Calculated properties

When tetragonal TiH2(101) on tetragonal HgI2(001) is calculated with r2SCAN+rVV10 (remark: this method failed a lab check: work of separation), the work of separation is 0.28 J/m². When Cmc21 BaMgF4(010) on Fd-3m ZnGa2O4(110) is calculated with r2SCAN+rVV10, the work of separation is 0.806 J/m², the shortest distance across is 2.08 Å and the interface dipole is -1.04 eV. We ran r2SCAN+rVV10 on Fm-3m Ag(110) on Cmcm CaPtO3(110) (remark: this method failed a lab check: work of separation) and found that its work of separation is 2.01 J/m². When Fm-3m Ag(111) on Fd-3m HfMo2(110) is calculated with r2SCAN+rVV10, the work of separation is 3.02 J/m², the shortest distance across is 2.76 Å and the contact potential is 0.40 eV. We ran r2SCAN+rVV10 on P21/m TiS3(001) on Pbcn MgNb2O6(010) and found that its work of separation is 0.315 J/m², its shortest distance across is 3.00 Å and its interface dipole is -0.503 eV. We ran r2SCAN+rVV10 on hexagonal MoSe2(0001) on orthorhombic GeS(100) and found that its work of separation is 0.398 J/m², its shortest distance across is 3.42 Å and its interface dipole is 0.00569 eV. When orthorhombic HfTe5(010) on W(110) (Im-3m) is calculated with r2SCAN+rVV10, the work of separation is 1.56 J/m², the shortest distance across is 2.68 Å and the contact potential is -0.545 eV. We ran r2SCAN+rVV10 on cubic SrF2(110) on tetragonal AlInP2(100) [zincblende (110)] and found that its work of separation is 1.18 J/m², its shortest distance across is 1.80 Å and its interface dipole is -3.25 eV.